Computed values

## tetragonal Pd₄S(110) on top of cubic TiN(100)
r2SCAN+rVV10 results
W_sep: 2.30 J m-2
minimum atom–atom distance between film and substrate: 2.07 angstrom
work function of Pd₄S minus that of TiN: 2.08 eV

## Im-3m K(110) on P63/mmc Ti(10-11)
r2SCAN+rVV10 results
W_sep: 1.03 J m-2
minimum atom–atom distance between film and substrate: 3.34 angstrom
work function of K minus that of Ti: -1.59 eV

## orthorhombic Ca₃VN₃(100) on top of tetragonal HfO₂(001)
r2SCAN+rVV10 results
W_sep: 1.61 J m-2
minimum atom–atom distance between film and substrate: 2.03 angstrom
interfacial dipole energy: -2.09 eV

## orthorhombic Mo₂C(010) on top of tetragonal TiAl₃(101)
r2SCAN+rVV10 results
W_sep: 4.70 J m-2
minimum atom–atom distance between film and substrate: 1.96 angstrom
work function of Mo₂C minus that of TiAl₃: -0.07 eV

## zircon-type CaCrO₄(101) on top of cubic GaAs(110)
r2SCAN+rVV10 results
W_sep: 0.595 J m-2
minimum atom–atom distance between film and substrate: 1.98 angstrom
interfacial dipole energy: 1.19 eV

## Fm-3m ZrB12(111) on Fm-3m Cu(111)
r2SCAN+rVV10 results
W_sep: 3.96 J m-2
minimum atom–atom distance between film and substrate: 2.09 angstrom
work function of ZrB₁₂ minus that of Cu: 1.29 eV

## kesterite Cu₂ZnGeTe₄(001) on top of tetragonal BaTiO₃(210)
r2SCAN+rVV10 results
W_sep: 1.28 J m-2
minimum atom–atom distance between film and substrate: 1.79 angstrom
interfacial dipole energy: 2.62 eV

## cubic Cs₂GeF₆(110) on top of orthorhombic LaYO₃(001)
r2SCAN+rVV10 results
W_sep: 0.54 J m-2
minimum atom–atom distance between film and substrate: 2.55 angstrom
interfacial dipole energy: -1.53 eV

## CsCl-type TbZn(100) on top of monoclinic Al₂O₃(100)
r2SCAN+rVV10 results
remark: this method failed a lab check: work of separation
W_sep: 0.84 J m-2

## bcc K(100) on top of orthorhombic GeF₂(100)
r2SCAN+rVV10 results
remark: this method failed a lab check: work of separation
W_sep: 1.91 J m-2

## γ′-Cu₃Al(001) on top of cubic ZrN(100)
r2SCAN+rVV10 results
W_sep: 2.09 J m-2
minimum atom–atom distance between film and substrate: 2.12 angstrom
work function of Cu₃Al minus that of ZrN: 2.61 eV

## rhombohedral Zr₃O(10-11) on top of cubic YMg(110)
r2SCAN+rVV10 results
W_sep: 2.38 J m-2
minimum atom–atom distance between film and substrate: 2.39 angstrom
work function of Zr₃O minus that of YMg: -0.50 eV

## cubic FeCo(110) on top of bcc Mo(110)
r2SCAN+rVV10 results
W_sep: 5.09 J m-2
minimum atom–atom distance between film and substrate: 2.55 angstrom
work function of FeCo minus that of Mo: 0.506 eV

## fcc Pt(111) on top of monoclinic As₂Te₃(100)
r2SCAN+rVV10 results
remark: this method failed a lab check: work of separation
W_sep: 2.03 J m-2

## bcc Na(110) on top of cubic HfB₁₂(110)
r2SCAN+rVV10 results
W_sep: 1.83 J m-2
minimum atom–atom distance between film and substrate: 2.60 angstrom
work function of Na minus that of HfB₁₂: -1.56 eV

## cubic NdB₆(111) on top of hexagonal MoC(10-11), fit 2
r2SCAN+rVV10 results
W_sep: 2.71 J m-2
minimum atom–atom distance between film and substrate: 1.65 angstrom
work function of NdB₆ minus that of MoC: 0.144 eV

## tetragonal FePd(100) on top of tetragonal ZrO₂(100)
r2SCAN+rVV10 results
remark: this method failed a lab check: work of separation
W_sep: 1.98 J m-2

## Im-3m Ta(110) on P212121 ZnO2H2(001)
r2SCAN+rVV10 results
remark: this method failed a lab check: work of separation
W_sep: 2.41 J m-2

## cubic SrO(100) on top of orthorhombic antiperovskite Ba₃GeO(010)
r2SCAN+rVV10 results
W_sep: 0.728 J m-2
minimum atom–atom distance between film and substrate: 2.40 angstrom
interfacial dipole energy: -0.546 eV

## Pnnm NiSb2(101) on Fm-3m NaF(100)
r2SCAN+rVV10 results
remark: this method failed a lab check: work of separation
W_sep: 0.26 J m-2

## fcc Pt(100) on top of cubic ScSe(100)
r2SCAN+rVV10 results
W_sep: 3.84 J m-2
minimum atom–atom distance between film and substrate: 2.76 angstrom
work function of Pt minus that of ScSe: 2.80 eV

## P63/mmc Nb2AlC(0001) on P4/mmm CoPt(101)
r2SCAN+rVV10 results
W_sep: 5.19 J m-2
minimum atom–atom distance between film and substrate: 2.48 angstrom
work function of Nb₂AlC minus that of CoPt: -0.25 eV

## Sn(100) on BN(110) (zinc blende type)
r2SCAN+rVV10 results
remark: this method failed its lab check
W_sep: 0.41 J m-2
work of adhesion (capped at twice the metal surface energy): 0.41 J m-2
equilibrium wetting angle θ_eq: 108 degrees
experimental value: Sn on BN (hexagonal): work of adhesion = 0.06 J/m² (1323 K, liquid metal, nonreactive, contact angle)

## Hf(0001) on LaScO3(100) (orthorhombic perovskite structure)
r2SCAN+rVV10 results
remark: this method failed a lab check: a work of adhesion's change between two substrates
W_sep: 2.16 J m-2
work of adhesion (capped at twice the metal surface energy): 2.16 J m-2
equilibrium wetting angle θ_eq: 90 degrees

## I4/m Ti5Te4(110) on C2/c SnNb2O6(100)
r2SCAN+rVV10 results
remark: this method failed a lab check: work of separation
W_sep: 0.33 J m-2

## hexagonal InGaO₃(10-12) on top of monoclinic Ba₃As₁₄(001)
r2SCAN+rVV10 results
W_sep: 0.72 J m-2
minimum atom–atom distance between film and substrate: 1.82 angstrom
interfacial dipole energy: 0.27 eV

## tetragonal YB₄(110) on top of monoclinic CuAl(10-1)
r2SCAN+rVV10 results
W_sep: 3.45 J m-2
minimum atom–atom distance between film and substrate: 2.26 angstrom
work function of YB₄ minus that of CuAl: -1.49 eV

## tetragonal MgF₂(101) on top of orthorhombic InGaN₂(110) [wurtzite (10-10)]
r2SCAN+rVV10 results
W_sep: 0.66 J m-2
minimum atom–atom distance between film and substrate: 2.04 angstrom
interfacial dipole energy: 0.17 eV

## hexagonal WC(10-10) on top of orthorhombic PdF₄(010)
r2SCAN+rVV10 results
remark: this method failed a lab check: work of separation
W_sep: 2.56 J m-2

## hexagonal Zr(10-11) on top of tetragonal Sn(100)
r2SCAN+rVV10 results
W_sep: 3.12 J m-2
minimum atom–atom distance between film and substrate: 2.93 angstrom
work function of Zr minus that of Sn: -0.12 eV

## fcc Al(111) on top of orthorhombic Ni₂Ge(100)
r2SCAN+rVV10 results
W_sep: 2.82 J m-2
minimum atom–atom distance between film and substrate: 2.32 angstrom
work function of Al minus that of Ni₂Ge: -0.79 eV

## C2/c Nb2O5(100) on Pna21 BeSiN2(100)
r2SCAN+rVV10 results
W_sep: 2.60 J m-2
minimum atom–atom distance between film and substrate: 1.66 angstrom
interfacial dipole energy: 0.18 eV